Computed values

crystal & space group & method & result \\
\hline
BaCa$_3$Si$_2$O$_8$ & P2$_1$/m, no. 11 & r2SCAN meta-GGA & unit cell volume (28 atoms) 422.5 Å³ \\
Cs$_2$CeCuF$_6$ & Fm-3m, no. 225 & r2SCAN+U & unit cell volume 756.4 Å³; number of atoms in the cell 40 \\
ScNb2Zn6 & P6/mmm & r2SCAN meta-GGA & unit cell volume 141.3 Å³; number of formula units Z 1; volume per atom 15.70 Å³ \\
Sc6SnGe2Se3 & C2/m & r2SCAN meta-GGA & unit cell volume 519.1 Å³; number of atoms in the cell 24 \\